Calculated properties

Within r2SCAN+SOC, electrons in C₄OsSc₃ [C2/m] (remark: The undoped crystal's own electrons and holes change the coefficient by 10 μV/K or more up to 10²¹ per cm³ at 300 K, up to 10²¹ at 600 K and up to 10²¹ at 900 K, and the second set's often at heavier doping and lower temperature too. Those values, of which some even have their sign reversed, hang on the overlap, and on giving electrons and holes the same relaxation time. r2SCAN can close a real gap. HSE06 gives these bands no gap) is found to have a Seebeck coefficient at 900 K and a carrier concentration of 1e+18 cm⁻³ of 24 uV/K, a Seebeck coefficient at 900 K and a carrier concentration of 1e+19 cm⁻³ of 24 uV/K, a Seebeck coefficient at 900 K and a carrier concentration of 1e+20 cm⁻³ of 24 uV/K and a Seebeck coefficient at 900 K and a carrier concentration of 1e+21 cm⁻³ of 23 uV/K.
Electrons in aluminium phosphate [I-4] was studied in r2SCAN+SOC, where its Seebeck coefficient at 900 K and a carrier concentration of 1e+18 cm⁻³ equals -562 uV/K, its Seebeck coefficient at 900 K and a carrier concentration of 1e+19 cm⁻³ equals -365 uV/K and its Seebeck coefficient at 900 K and a carrier concentration of 1e+20 cm⁻³ equals -179 uV/K.
Within HSE06+SOC, electrons in B₂K₂S₇ [C2/c] is found to have a Seebeck coefficient at 900 K and a carrier concentration of 1e+18 cm⁻³ of -727 uV/K, a Seebeck coefficient at 900 K and a carrier concentration of 1e+19 cm⁻³ of -529 uV/K, a Seebeck coefficient at 900 K and a carrier concentration of 1e+20 cm⁻³ of -331 uV/K and a Seebeck coefficient at 900 K and a carrier concentration of 1e+21 cm⁻³ of -135 uV/K.
Within r2SCAN+SOC, electrons in Na(H3PO4)(HSO4) [P21] is found to have a Seebeck coefficient at 900 K and a carrier concentration of 1e+18 cm⁻³ of -555 uV/K, a Seebeck coefficient at 900 K and a carrier concentration of 1e+19 cm⁻³ of -358 uV/K and a Seebeck coefficient at 900 K and a carrier concentration of 1e+20 cm⁻³ of -172 uV/K.
Electrons in Ba2ZnZrS5 [Cmc21] was studied in r2SCAN+SOC, where its Seebeck coefficient at 900 K and a carrier concentration of 1e+18 cm⁻³ equals -617 uV/K, its Seebeck coefficient at 900 K and a carrier concentration of 1e+19 cm⁻³ equals -424 uV/K, its Seebeck coefficient at 900 K and a carrier concentration of 1e+20 cm⁻³ equals -228 uV/K and its Seebeck coefficient at 900 K and a carrier concentration of 1e+21 cm⁻³ equals -57 uV/K.
Holes in InSbSe [Pm] was studied in HSE06+SOC, where its Seebeck coefficient at 900 K and a carrier concentration of 1e+18 cm⁻³ equals 613 uV/K, its Seebeck coefficient at 900 K and a carrier concentration of 1e+19 cm⁻³ equals 416 uV/K, its Seebeck coefficient at 900 K and a carrier concentration of 1e+20 cm⁻³ equals 224 uV/K and its Seebeck coefficient at 900 K and a carrier concentration of 1e+21 cm⁻³ equals 69 uV/K.
Holes in AlCY [Cmcm] was studied in r2SCAN+SOC (remark: The undoped crystal's own electrons and holes change the coefficient by 10 μV/K or more up to 10²¹ per cm³ at 300 K, up to 10²¹ at 600 K and up to 10²¹ at 900 K, and the second set's often at heavier doping and lower temperature too. Those values, of which some even have their sign reversed, hang on the overlap, and on giving electrons and holes the same relaxation time. r2SCAN can close a real gap. HSE06 gives these bands no gap), where its Seebeck coefficient at 900 K and a carrier concentration of 1e+18 cm⁻³ equals -17 uV/K, its Seebeck coefficient at 900 K and a carrier concentration of 1e+19 cm⁻³ equals -17 uV/K, its Seebeck coefficient at 900 K and a carrier concentration of 1e+20 cm⁻³ equals -17 uV/K and its Seebeck coefficient at 900 K and a carrier concentration of 1e+21 cm⁻³ equals -3 uV/K.
Within r2SCAN+SOC, electrons in LaNbO₆Ti [C2] (remark: The electrons are so heavy that they may hop rather than move in bands, which the calculation assumes) is found to have a Seebeck coefficient at 900 K and a carrier concentration of 1e+18 cm⁻³ of -843 uV/K, a Seebeck coefficient at 900 K and a carrier concentration of 1e+19 cm⁻³ of -645 uV/K, a Seebeck coefficient at 900 K and a carrier concentration of 1e+20 cm⁻³ of -446 uV/K and a Seebeck coefficient at 900 K and a carrier concentration of 1e+21 cm⁻³ of -249 uV/K.
Within r2SCAN+SOC, electrons in Bi₄GeSe₇ [P-3m1] (remark: The undoped crystal's own electrons and holes change the coefficient by 10 μV/K or more up to 10¹⁸ per cm³ at 300 K, up to 10¹⁹ at 600 K and up to 10¹⁹ at 900 K, and the second set's often at heavier doping and lower temperature too. Those values hang on the gap, and on giving electrons and holes the same relaxation time. r2SCAN usually makes a gap too narrow. HSE06 gives these bands a gap of 0.23 eV) is found to have a Seebeck coefficient at 900 K and a carrier concentration of 1e+19 cm⁻³ of -96 uV/K and a Seebeck coefficient at 900 K and a carrier concentration of 1e+20 cm⁻³ of -121 uV/K.
Within HSE06+SOC, electrons in LiS₂Y [R-3m] is found to have a Seebeck coefficient at 900 K and a carrier concentration of 1e+18 cm⁻³ of -658 uV/K, a Seebeck coefficient at 900 K and a carrier concentration of 1e+19 cm⁻³ of -460 uV/K, a Seebeck coefficient at 900 K and a carrier concentration of 1e+20 cm⁻³ of -266 uV/K and a Seebeck coefficient at 900 K and a carrier concentration of 1e+21 cm⁻³ of -103 uV/K.
Within HSE06+SOC, electrons in Ca₂MgN₄W [Pmn2₁] is found to have a Seebeck coefficient at 900 K and a carrier concentration of 1e+18 cm⁻³ of -727 uV/K, a Seebeck coefficient at 900 K and a carrier concentration of 1e+19 cm⁻³ of -529 uV/K, a Seebeck coefficient at 900 K and a carrier concentration of 1e+20 cm⁻³ of -331 uV/K and a Seebeck coefficient at 900 K and a carrier concentration of 1e+21 cm⁻³ of -142 uV/K.
Within r2SCAN+SOC, electrons in ZrTeO5 [C2/c] is found to have a Seebeck coefficient at 900 K and a carrier concentration of 1e+18 cm⁻³ of -574 uV/K, a Seebeck coefficient at 900 K and a carrier concentration of 1e+19 cm⁻³ of -377 uV/K, a Seebeck coefficient at 900 K and a carrier concentration of 1e+20 cm⁻³ of -191 uV/K and a Seebeck coefficient at 900 K and a carrier concentration of 1e+21 cm⁻³ of -72 uV/K.
Holes in Ga₂O₆Sr₃ [I4/mmm] was studied in r2SCAN+SOC, where its Seebeck coefficient at 900 K and a carrier concentration of 1e+18 cm⁻³ equals 716 uV/K, its Seebeck coefficient at 900 K and a carrier concentration of 1e+19 cm⁻³ equals 518 uV/K, its Seebeck coefficient at 900 K and a carrier concentration of 1e+20 cm⁻³ equals 324 uV/K and its Seebeck coefficient at 900 K and a carrier concentration of 1e+21 cm⁻³ equals 156 uV/K.
Within HSE06+SOC, holes in cadmium oxide [F-43m] is found to have a Seebeck coefficient at 900 K and a carrier concentration of 1e+18 cm⁻³ of 547 uV/K, a Seebeck coefficient at 900 K and a carrier concentration of 1e+19 cm⁻³ of 606 uV/K, a Seebeck coefficient at 900 K and a carrier concentration of 1e+20 cm⁻³ of 412 uV/K and a Seebeck coefficient at 900 K and a carrier concentration of 1e+21 cm⁻³ of 220 uV/K.
Electrons in BaMg₂Sb₂ [P-3m1] was studied in r2SCAN+SOC (remark: The undoped crystal's own electrons and holes change the coefficient by 10 μV/K or more up to 10¹⁸ per cm³ at 900 K, and the second set's often at heavier doping and lower temperature too. Those values hang on the gap, and on giving electrons and holes the same relaxation time. r2SCAN usually makes a gap too narrow. HSE06 gives these bands a gap of 1.14 eV), where its Seebeck coefficient at 900 K and a carrier concentration of 1e+18 cm⁻³ equals -619 uV/K, its Seebeck coefficient at 900 K and a carrier concentration of 1e+19 cm⁻³ equals -469 uV/K, its Seebeck coefficient at 900 K and a carrier concentration of 1e+20 cm⁻³ equals -275 uV/K and its Seebeck coefficient at 900 K and a carrier concentration of 1e+21 cm⁻³ equals -103 uV/K.
Within HSE06+SOC, electrons in PbFCl-type zirconium oxysulfide is found to have a Seebeck coefficient at 900 K and a carrier concentration of 1e+18 cm⁻³ of -527 uV/K, a Seebeck coefficient at 900 K and a carrier concentration of 1e+19 cm⁻³ of -330 uV/K and a Seebeck coefficient at 900 K and a carrier concentration of 1e+20 cm⁻³ of -149 uV/K.